Computed values

With r2SCAN, we obtain for Ca<sub>3</sub>Ga<sub>2</sub>Ge<sub>3</sub>O<sub>12</sub> in Ia-3d an E<sub>hull</sub> of 0.0 meV/atom, an E<sub>coh</sub> per atom of 5.35 eV per atom and a density of 4.83 g/cm³.
Calculations on Ra<sub>2</sub>LuAmO<sub>6</sub> in Fm-3m with r2SCAN yield an E<sub>hull</sub> of 0.0 meV/atom, an E<sub>coh</sub> per atom of 5.81 eV per atom, a density of 9.82 g/cm³ and a SOC-corrected formation energy of -3.204 eV per atom.
With r2SCAN+U, we obtain for La2MgNiO6 in R-3 an E<sub>hull</sub> of 0.0 meV/atom and a density of 6.65 g/cm³.
With r2SCAN, we obtain for KSb(PO<sub>4</sub>)<sub>2</sub> in R-3 an E<sub>hull</sub> of 0.0 meV/atom, an E<sub>coh</sub> per atom of 4.92 eV per atom, a density of 3.47 g/cm³ and a SOC-corrected formation energy of -2.170 eV per atom.
With r2SCAN, we obtain for K<sub>2</sub>Al<sub>2</sub>As<sub>2</sub>O<sub>7</sub> in P-3m1 an E<sub>hull</sub> of 0.0 meV/atom, an E<sub>coh</sub> per atom of 4.99 eV per atom and a density of 3.09 g/cm³.
With r2SCAN+rVV10, we obtain for Ba2SbI in R-3m an E<sub>hull</sub> of 0.0 meV/atom, an E<sub>coh</sub> per atom of 3.85 eV per atom, a density of 4.81 g/cm³ and a SOC-corrected formation energy of -1.665 eV per atom.
With r2SCAN+U, we obtain for Gd<sub>2</sub>MnSbO<sub>7</sub> in Imma an E<sub>hull</sub> of 9 meV/atom, a density of 7.29 g/cm³ and a SOC-corrected formation energy of -2.814 eV per atom.
With r2SCAN+U, we obtain for Cs2SrV3F12 in C2/m an E<sub>hull</sub> of 11 meV/atom and a density of 4.06 g/cm³.
With r2SCAN, we obtain for KRhVS<sub>3</sub> in P2<sub>1</sub>/m an E<sub>hull</sub> of 47 meV/atom, an E<sub>coh</sub> per atom of 4.37 eV per atom and a density of 3.90 g/cm³.
With r2SCAN, we obtain for Ba<sub>2</sub>CuWO<sub>6</sub> in I4/mmm an E<sub>hull</sub> of 12 meV/atom, an E<sub>coh</sub> per atom of 5.80 eV per atom, a density of 7.61 g/cm³ and a SOC-corrected formation energy of -2.498 eV per atom.
Calculations on Ca<sub>3</sub>RuN<sub>3</sub> in Cmcm with r2SCAN yield an E<sub>hull</sub> of 0.0 meV/atom, an E<sub>coh</sub> per atom of 4.72 eV per atom and a density of 4.00 g/cm³.
With r2SCAN, we obtain for Na<sub>2</sub>ZrGeO<sub>5</sub> in P2<sub>1</sub>/c an E<sub>hull</sub> of 5 meV/atom, an E<sub>coh</sub> per atom of 5.42 eV per atom and a density of 4.05 g/cm³.
Calculations on LaRhF<sub>6</sub> in Fm-3m with r2SCAN yield an E<sub>hull</sub> of 105 meV/atom, an E<sub>coh</sub> per atom of 4.89 eV per atom and a density of 3.73 g/cm³.
With r2SCAN+U, we obtain for K<sub>4</sub>Mn<sub>3</sub>F<sub>10</sub> in I4/mmm an E<sub>hull</sub> of 0.0 meV/atom and a density of 3.23 g/cm³.
Calculations on C<sub>10</sub>H<sub>15</sub>LiO<sub>2</sub>S in P-1 with r2SCAN+rVV10 yield an E<sub>hull</sub> of 227 meV/atom, an E<sub>coh</sub> per atom of 4.42 eV per atom and a density of 1.31 g/cm³.
Calculations on NaTl<sub>2</sub>PuCl<sub>6</sub> in P2<sub>1</sub>/c with r2SCAN+U yield an E<sub>hull</sub> of 23 meV/atom and a density of 4.95 g/cm³.
With r2SCAN, we obtain for K<sub>5</sub>Mo<sub>4</sub>O<sub>14</sub>F in C2/c an E<sub>hull</sub> of 2 meV/atom, an E<sub>coh</sub> per atom of 5.12 eV per atom and a density of 3.43 g/cm³.
With r2SCAN+U, we obtain for Na<sub>2</sub>MgNiF<sub>6</sub> in P2<sub>1</sub>/c an E<sub>hull</sub> of 3 meV/atom and a density of 3.60 g/cm³.
With r2SCAN+U, we obtain for Co<sub>2</sub>(SO<sub>4</sub>)<sub>3</sub> in Pbcn an E<sub>hull</sub> of 38 meV/atom and a density of 3.26 g/cm³.
Calculations on AlAsS3 in C2/m with r2SCAN+rVV10 yield an E<sub>hull</sub> of 91 meV/atom, an E<sub>coh</sub> per atom of 3.83 eV per atom and a density of 2.84 g/cm³.
With r2SCAN+rVV10, we obtain for BaCaMgP<sub>2</sub> in Cmc2<sub>1</sub> an E<sub>hull</sub> of 0.0 meV/atom, an E<sub>coh</sub> per atom of 3.95 eV per atom and a density of 3.34 g/cm³.
With r2SCAN, we obtain for Ba(AsF<sub>6</sub>)(BF<sub>4</sub>) in Pnma an E<sub>hull</sub> of 0.0 meV/atom, an E<sub>coh</sub> per atom of 4.61 eV per atom and a density of 3.44 g/cm³.
With r2SCAN, we obtain for RbC10 in Im-3 an E<sub>hull</sub> of 248 meV/atom, an E<sub>coh</sub> per atom of 6.79 eV per atom and a density of 2.64 g/cm³. When RbC10 (Im-3) is measured, the density is 2.66 g/cm³ (bcc, powder, X-ray Rietveld refinement).
Calculations on NiC2N2H4S4 in P21/c with r2SCAN+rVV10 yield an E<sub>hull</sub> of 132 meV/atom, an E<sub>coh</sub> per atom of 4.12 eV per atom and a density of 2.20 g/cm³.